DFT results

GGA-PBEsol predicts that AgZnSbO$_4$ (I$\bar{4}$) has a lowest optical-branch frequency at the BZ center (negative for an imaginary mode) of 37.18 cm^-1.
GGA-PBEsol predicts that AgAsF$_4$ (Pmn2$_1$) has a lowest optical-branch frequency at the BZ center (negative for an imaginary mode) of -210.0 cm^-1, an orientationally averaged electronic relative permittivity ε$_r$,∞ of 3.734 and a zero-frequency electronic refractive index (directional average) of 1.932.
PET-MAD-S 1.6 (machine-learned potential) gives ordered In$_{0.75}$Al$_{0.25}$As$_{0.75}$Sb$_{0.25}$ (R3m) a lowest optical-branch frequency at the BZ center (negative for an imaginary mode) of 32.84 cm^-1, a κ$_l$,avg (300 K) of 11.03 W m⁻¹ K⁻¹, a κ$_L$ (⊥ c, 300 K) of 12.71 W m⁻¹ K⁻¹, a κ$_{ph}$ ∥ c at 300 K of 7.678 W m⁻¹ K⁻¹ and an isotropic average of the lattice thermal conductivity tensor at 300 K in the absence of isotopic disorder of 11.05 W m⁻¹ K⁻¹.
r2SCAN+D3(BJ) predicts that MgMoN2 (P63/mmc) (+4.5% biaxial strain in the (10-10) plane) has a lowest optical-branch frequency at the BZ center (negative for an imaginary mode) of 99.63 cm^-1, an orientationally averaged electronic relative permittivity ε$_r$,∞ of 11.36 and a zero-frequency electronic refractive index (directional average) of 3.370.
GGA-PBEsol gives CrIn$_4$ (Im$\bar{3}$m) a lowest optical-branch frequency at the BZ center (negative for an imaginary mode) of 35.29 cm^-1.
GGA-PBEsol gives TaVWRu (P4mm) (-3% [110] uniaxial strain) a lowest optical-branch frequency at the BZ center (negative for an imaginary mode) of 112.4 cm^-1.
HSE predicts that La$_6$LuScO$_2$ (Fm$\bar{3}$m) has a lowest optical-branch frequency at the BZ center (negative for an imaginary mode) of 46.66 cm^-1.
PET-OMat-S (machine-learned potential) gives L10 iron platinum (+3% strain along the [100] axis, no transverse cell relaxation) a lowest optical-branch frequency at the BZ center (negative for an imaginary mode) of 145.4 cm^-1.
GGA-PBEsol gives ordered Hf$_{0.5}$Ti$_{1.5}$GeC$_3$ (P3m1) a lowest optical-branch frequency at the BZ center (negative for an imaginary mode) of 38.69 cm^-1.
r2SCAN+D3(BJ) gives SbSBr (C2/m) (at 2 GPa) a lowest optical-branch frequency at the BZ center (negative for an imaginary mode) of 52.61 cm^-1.
GGA-PBEsol gives CuAu-ordered GaP$_{0.5}$As$_{0.5}$ (+2% biaxial (001) strain at constant perpendicular cell length) a lowest optical-branch frequency at the BZ center (negative for an imaginary mode) of 91.05 cm^-1.
GGA-PBEsol gives ZrTa$_3$Cr$_8$ (P$\bar{4}$m2) a lowest optical-branch frequency at the BZ center (negative for an imaginary mode) of 113.4 cm^-1.
r²SCAN predicts that Gd2Co2Si5Ge (Amm2) has a lowest optical-branch frequency at the BZ center (negative for an imaginary mode) of 90.68 cm^-1.
LDA gives CuGeSbTe (R3m) (+3.6% shear deformation between [0001] and [11$\bar{2}$0]) a lowest optical-branch frequency at the BZ center (negative for an imaginary mode) of 40.35 cm^-1.
CHGNet 0.3.0 (machine-learned potential) gives CrB (Cmcm) a lowest optical-branch frequency at the BZ center (negative for an imaginary mode) of 137.8 cm^-1.
GGA-PBEsol gives CaMg$_2$S$_3$ (P$\bar{3}$m1) a lowest optical-branch frequency at the BZ center (negative for an imaginary mode) of 129.4 cm^-1, an orientationally averaged electronic relative permittivity ε$_r$,∞ of 5.471, a κ$_l$,avg (300 K) of 9.954 W m⁻¹ K⁻¹, a κ$_L$ (⊥ c, 300 K) of 9.872 W m⁻¹ K⁻¹, a κ$_{ph}$ ∥ c at 300 K of 10.12 W m⁻¹ K⁻¹ and an isotropic average of the lattice thermal conductivity tensor at 300 K in the absence of isotopic disorder of 10.31 W m⁻¹ K⁻¹.
SevenNet-0 (machine-learned potential) gives Ge$_3$Si$_2$C (P3m1) a lowest optical-branch frequency at the BZ center (negative for an imaginary mode) of 71.73 cm^-1.
BEEF-vdW predicts that Ga$_3$Al$_2$Bi$_3$Sb$_2$ (C2) (under biaxial strain of +2.4% in the (001) plane) has a lowest optical-branch frequency at the BZ center (negative for an imaginary mode) of 46.51 cm^-1.
r²SCAN predicts that MgV$_2$O$_6$ (magnesium metavanadate) (C2/m) (under 16 GPa) has a lowest optical-branch frequency at the BZ center (negative for an imaginary mode) of 188.2 cm^-1, a κ$_l$,avg (300 K) of 9.270 W m⁻¹ K⁻¹ and an isotropic average of the lattice thermal conductivity tensor at 300 K in the absence of isotopic disorder of 9.302 W m⁻¹ K⁻¹.
r²SCAN predicts that MgZrTeO6 (P312) (+2% biaxial strain in the (11-20) plane) has a lowest optical-branch frequency at the BZ center (negative for an imaginary mode) of 58.84 cm^-1.
r²SCAN predicts that PbS (P21/m) (at 3 GPa) has a lowest optical-branch frequency at the BZ center (negative for an imaginary mode) of 37.45 cm^-1.
HSE gives NiAu$_2$CuSn$_2$ (Immm) a lowest optical-branch frequency at the BZ center (negative for an imaginary mode) of 47.26 cm^-1.
rVV10 gives Se (elemental selenium) (Cmcm) a lowest optical-branch frequency at the BZ center (negative for an imaginary mode) of 30.59 cm^-1.
MACE-MPA-0 (machine-learned potential) predicts that SnGe7Si4 (P1) (-0.8% biaxial strain in the (001) plane) has a lowest optical-branch frequency at the BZ center (negative for an imaginary mode) of 71.62 cm^-1.